Calculated properties

Task: estimate the r2SCAN meta-GGA result for Sn₂BaO₃ [C2/c].
Answer: shortest bond length from Ba to its first coordination sphere 2.638 angstrom and longest center-to-vertex distance in the Ba coordination polyhedron 2.703 angstrom